compound & symmetry & functional & result \\
\hline
AgBSe$_{2}$ & C2/c & DFT-PBEsol & lowest optical phonon at the zone centre (negative if imaginary) -25.74 cm⁻¹ \\
AlIn$_{2}$Sb$_{3}$ & I$\bar{4}$m2 & r2SCAN+rVV10 & computed least direct gap 0.69 eV; computed band gap with spin-orbit coupling 0.48 eV \\